Computed values

* Cr1 Mo1 Na2 O4 (R-3m): r2SCAN+U unit cell volume (hexagonal axes) 261.8 Å³, number of formula units Z 3
* Cd2 Mg1 Te6 Zn3 (P1): DFT-PBEsol volume of the unit cell 369.1 Å³, number of atoms in the cell 12
* Cr1 Fe2 (Fmmm): SevenNet-l3i5 (machine-learned potential) (remark: doubtful: it relaxed to a cell whose proportions differ from the given one's by over 8%) volume of the unit cell 133.8 Å³, number of atoms in the cell 12, volume per atom 11.15 Å³
* CrNb21O17 (P4/mmm): DFT-r2SCAN conventional cell volume (Z = 1) 514.8 Å³
* AuCu3-type ThSn3: DFT-r2SCAN cell volume 106.9 Å³, number of atoms in the cell 4, volume per atom 26.71 Å³
* Ba2LuCmO6 (Fm-3m): DFT-r2SCAN unit-cell volume (40 atoms) 642.0 Å³, volume per atom 16.05 Å³
* Sr2MnO3 (Immm): GAM conventional cell volume (Z = 2) 188.5 Å³, volume per atom 15.70 Å³
* Au9 Hf2 Mn1 (P4/mmm): DFT-PBEsol cell volume V 210.3 Å³, number of formula units Z 1
* Cu4 Sn4 Tb3 (Immm): DFT-r2SCAN unit cell volume (22 atoms) 452.8 Å³
* Ca1 Cd1 Mg3 Te5 (R3m): DFT-r2SCAN cell volume V (hexagonal axes, 30 atoms) 1081 Å³, volume per atom 36.03 Å³
* CdHg4Te5 (R3m): DFT-HSE06 volume of the conventional unit cell (hexagonal axes) 1059 Å³, number of formula units Z 3, volume per atom 35.31 Å³
* olivine-type NaEuGeO4: DFT-r2SCAN cell volume V 401.2 Å³, number of formula units Z 4